DFT results

1. Zr<sub>2</sub>Ag<sub>3</sub>O<sub>6</sub> (P6<sub>3</sub>/mcm, #193): r2SCAN meta-GGA cell volume V 377.7 Å³, number of formula units Z 2, volume per atom 17.17 Å³
2. TiCdH<sub>3</sub>F<sub>3</sub> (Pmmm, #47): SevenNet-0 (machine-learned potential) cell volume V 143.6 Å³, number of atoms in the cell 8
3. Zn<sub>2</sub>CdO<sub>3</sub> (P3m1, #156): DFT (PBEsol) cell volume V (Z = 2) 158.1 Å³, volume per atom 13.18 Å³
4. Sc2ZrSe (Cmcm): r2SCAN meta-GGA cell volume V 332.0 Å³, number of formula units Z 4
5. GeSi3 (Cmcm): Tersoff (force field) cell volume V (16 atoms) 330.3 Å³
6. Al<sub>2</sub>Ru<sub>2</sub>TaGe (I4/mmm, #139): DFT (PBEsol) cell volume V 339.9 Å³, number of formula units Z 4
7. Os<sub>2</sub>B (P6<sub>3</sub>/mmc, #194): r2SCAN meta-GGA cell volume V (6 atoms) 69.54 Å³
8. Al<sub>4</sub>Au<sub>3</sub>Y<sub>2</sub>Si (P-4m2, #115): r2SCAN meta-GGA cell volume V 191.1 Å³, number of atoms in the cell 10
9. Sr<sub>7</sub>Cs<sub>34</sub>S<sub>24</sub> (P1, #1): r2SCAN meta-GGA cell volume V 2726 Å³, number of formula units Z 1
10. Ti<sub>4</sub>BN<sub>3</sub> (Pm-3m, #221): r2SCAN meta-GGA cell volume V (8 atoms) 78.96 Å³
11. Pb<sub>4</sub>SiGe<sub>3</sub> (R3m, #160): SCAN cell volume V (hexagonal axes) 719.0 Å³, number of formula units Z 3, volume per atom 29.96 Å³
12. TaSnS<sub>3</sub> (P1, #1): r2SCAN+rVV10 cell volume V (75 atoms) 1567 Å³, volume per atom 20.89 Å³
13. gamma-In2Se3 (P61): HSE06+D3 cell volume V (30 atoms) 827.1 Å³, volume per atom 27.57 Å³
14. RhRuZrHf (F-43m, #216): DFT (PBEsol) cell volume V (Z = 4) 269.7 Å³, volume per atom 16.86 Å³
15. Cs<sub>2</sub>ClF<sub>3</sub> (I4mm, #107): r2SCAN meta-GGA cell volume V 325.4 Å³, number of atoms in the cell 12
16. Ga<sub>5</sub>Pd<sub>13</sub> (C2/m, #12): DFT (PBE) cell volume V (Z = 2) 543.2 Å³
17. Ba15V32Sb2O83(SeO3)15 (P1): r2SCAN meta-GGA cell volume V (Z = 1) 2721 Å³
18. WVO<sub>4</sub> (I-4m2, #119): DFT (PBEsol) cell volume V (12 atoms) 122.1 Å³
19. GaPt<sub>2</sub>Mg (P4/mmm, #123): r2SCAN meta-GGA cell volume V 59.72 Å³, number of formula units Z 1, volume per atom 14.93 Å³
20. AlCrNi2C (P4/mmm): HSE06 hybrid DFT cell volume V (Z = 1) 55.19 Å³
21. Sb<sub>3</sub>GaAlAs<sub>5</sub> (Cm, #8): DFT (PBEsol) cell volume V (20 atoms) 449.9 Å³, volume per atom 22.50 Å³
22. HgCa<sub>2</sub>NSb (P4/mmm, #123): DFT (PBEsol) cell volume V 105.8 Å³, number of atoms in the cell 5
23. Pd3Ag (Pmm2): r2SCAN meta-GGA cell volume V 62.00 Å³, number of atoms in the cell 4
24. RuAl2Si (I-4): r2SCAN meta-GGA cell volume V (Z = 8) 490.9 Å³, volume per atom 15.34 Å³
25. cubic calcium metasilicate perovskite (Pm-3m, #221): AFQMC cell volume V (5 atoms) 45.72 Å³
26. CeSrF<sub>6</sub> (Fm-3m, #225): r2SCAN meta-GGA cell volume V (32 atoms) 770.2 Å³
27. InYK<sub>2</sub>Cl<sub>6</sub> (Fm-3m, #225): r2SCAN+rVV10 cell volume V 1381 Å³, number of formula units Z 4, volume per atom 34.52 Å³
28. antimony trisulfide (Pna2<sub>1</sub>, #33): r2SCAN+rVV10 cell volume V (Z = 4) 547.6 Å³
29. MnP-type chromium arsenide: B3LYP cell volume V (Z = 4) 141.5 Å³, volume per atom 17.69 Å³
30. IrGe (Pnma, #62): DFT (PBEsol) cell volume V 123.5 Å³, number of atoms in the cell 8, volume per atom 15.43 Å³
31. HgInAsSe (R3m): r2SCAN meta-GGA cell volume V (hexagonal axes) 348.0 Å³, number of atoms in the cell 12, volume per atom 29.00 Å³
32. Zr<sub>6</sub>BSnSi (P-6, #174): PET-OMat-S (machine-learned potential) cell volume V 178.2 Å³, number of atoms in the cell 9